Formula, Symmetry, Case, Method, Remark, Result, experiment
InSe, I4/mmm, hole carriers, HSE06 + SOC, -, largest ratio of power factor to scattering time at 300 K with a thermopower of at least 100 μV/K in magnitude 8.4 ×10¹⁰ W/(m K² s); largest ratio of power factor to scattering time at 600 K with a thermopower of at least 100 μV/K in magnitude 30 ×10¹⁰ W/(m K² s), -
MoRb4S4, P-43m, -, DFT (PBEsol), doubtful: the gap is so narrow that the bands may be inverted, m_e* 0.92 m₀, -
RhCrO4, P2_1/c, -, HSE06 hybrid DFT, -, calculated single-spin-channel band gap 3.15 eV, -
alpha-PbO2-type SnO2, -, -, DFT (PBEsol), -, formation enthalpy -1.76 eV per atom, "SnO2 (tetragonal, P42/mnm): formation enthalpy -577.63 kJ/mol (298 K)"
InCdAgSe3, Cm, "N(Se), at (0.17, 0, 0.9), Wyckoff 2a", HSE06 hybrid DFT, -, acceptor level (0/−) above E_v 0.04 eV; acceptor level (0/−) below E_c 0.70 eV, -
IrB, P4/nmm, -, HSEsol, -, D(E) averaged from about 0.2 eV below to about 0.2 eV above E_F 0.230 states/eV per atom; Fermi velocity averaged over the Fermi surface 6.856 10⁵ m/s, -
Mn2B, P-1, -, r2SCAN meta-GGA, -, formation enthalpy -0.22 eV per atom, "Mn2B (tetragonal, I4/mcm): formation enthalpy -91.6 kJ/mol, or -0.316 eV/atom (298 K)"
NbPd2, I4/mmm, -, r2SCAN meta-GGA, -, mean atoms-in-molecules (AIM) charge on Nb 1.47 e; mean atoms-in-molecules (AIM) charge on Pd -0.73 e, -
Cd3In2S6, R3, -, r2SCAN+rVV10 shifted to the HSE06 gap, -, RI at 589 nm (polarization ⊥ c) 2.46; refractive index at 589 nm for light polarized along c 2.50, -
Ti5O8, P1, -, r2SCAN+U shifted to the HSE06 gap, -, static index of refraction (electronic only) 2.59; electronic part of the relative permittivity (ε_el) 6.70; n(589 nm) 2.96; birefringence Δn at long wavelengths 0.209; birefringence (λ = 589 nm) 0.555; threshold energy for direct absorption of 1 per micrometer 1.52 eV, -
V4NbSc, F-43m, -, HSE06 hybrid DFT, -, calculated E_gap 0.00 eV, -
Al2Ti2SnGeSiO13, P3, temperature: 300, r2SCAN meta-GGA, -, "r2SCAN-BTE phonon thermal conductivity at 300 K, maximised over all directions 13.62 W m⁻¹ K⁻¹; isotope-pure κ_ph at T = 300 K, averaged over directions (BTE, r2SCAN) 11.78 W m⁻¹ K⁻¹; Γ_4ph/Γ_total of heat-carrying phonons at 300 K (r2SCAN, BTE) 7.0 %; thermal-conductivity-weighted median phonon mean free path at 300 K from r2SCAN BTE calculations 119.2 nm; κ_ph,a (300 K, r2SCAN BTE) 13.62 W m⁻¹ K⁻¹; κ_L along b at 300 K (r2SCAN, phonon BTE) 13.62 W m⁻¹ K⁻¹", -
Au3Pd7Sc2, Fmmm, -, r2SCAN meta-GGA, -, (ρλ)_max (worst transport axis) 33.7 ×10⁻¹⁶ Ω m², -
Ca3Mg3InGa2, P-62m, -, r2SCAN meta-GGA, -, mean atoms-in-molecules (AIM) charge on Ca 1.32 e; mean atoms-in-molecules (AIM) charge on Mg 1.21 e; mean atoms-in-molecules (AIM) charge on In -2.81 e; mean atoms-in-molecules (AIM) charge on Ga -2.40 e, -
SrSbTeO6, P-31c, -, r2SCAN meta-GGA, -, valence-band separation E_v1 − E_v2 within the VBM spin channel 0.00 eV, -
cobalt aluminide/gallium nitride (10-10) metal-semiconductor junction, -, -, r2SCAN with HSE06 band edges, this method failed its lab check, n-type Schottky barrier height 1.06 eV; p-type Schottky barrier height 2.09 eV, -
Cd3Mg2TeS4, Cmc2_1, -, r2SCAN meta-GGA, -, density 4.12 g/cm3; energy relative to the most stable decomposition products 33 meV per atom; atomization energy per atom 3.15 eV per atom, -
Mo4La3O16F, P-1, Va(F), r2SCAN with HSE06 band edges, -, full width at half maximum of the emission band at 300 K for hole capture at charge 0 0.76 eV, -
K2ZnSn2Se6, P4/ncc, -, r2SCAN+rVV10 shifted to the HSE06 gap, -, RI at 589 nm (polarization ⊥ c) 2.45; refractive index at 589 nm for light polarized along c 2.78, -
PdAg3Cl7, Cm, -, r2SCAN+rVV10, -, hole effective mass m_h* at 16° from the (100) normal 5.7 m₀; effective mass of holes at 16° to the c-axis 7.4 m₀; hole effective mass along b 7.8 m₀, -
Ga2In2Pt4Ba3, P-3m1, -, r2SCAN meta-GGA, -, mean atoms-in-molecules (AIM) charge on Ba 1.28 e; mean atoms-in-molecules (AIM) charge on Pt -1.36 e; mean atoms-in-molecules (AIM) charge on In 0.65 e; mean atoms-in-molecules (AIM) charge on Ga 0.14 e, -
SnBa, Cmcm, -, r2SCAN + SOC, "The undoped crystal's own electrons and holes change the coefficient by 10 μV/K or more up to 10²⁰ per cm³ at 300 K, up to 10²⁰ at 600 K and up to 10²¹ at 900 K, and the second set's often at heavier doping and lower temperature too. Those values, of which some even have their sign reversed, hang on the overlap, and on giving electrons and holes the same relaxation time. r2SCAN can close a real gap. HSE06 gives these bands no gap", "a-axis electrical conductivity per relaxation time σ/τ of the undoped material at 300 K 53 ×10¹⁸ per Ω m s; a-axis electrical conductivity per relaxation time σ/τ of the undoped material at 600 K 55 ×10¹⁸ per Ω m s; a-axis electrical conductivity per relaxation time σ/τ of the undoped material at 900 K 58 ×10¹⁸ per Ω m s; σ_b/τ (undoped, 300 K) 12 ×10¹⁸ per Ω m s; σ_b/τ (undoped, 600 K) 14 ×10¹⁸ per Ω m s; σ_b/τ (undoped, 900 K) 16 ×10¹⁸ per Ω m s", -
Ni(001) on CaCO3(10−14) (calcite structure), -, -, r2SCAN+rVV10, this method failed a lab check: a work of adhesion's change between two substrates, interface separation energy 0.890 J m⁻²; work of adhesion W_ad (at most 2γ_metal) 0.888 J m⁻²; angle of contact 134 deg, -
P63/mmc Zr(10-11) on Im-3m Na(110), -, -, r2SCAN+rVV10, -, work of separation per unit area 1.24 J m⁻²; minimum distance across the interface d_min 3.28 Å; work function difference (Zr minus Na) 0.823 eV, -